mBEEF run on purple plague, slab cut parallel to the (311) plane, about 13 Å thick, with In for the outermost Al finished: work function = 4.6 eV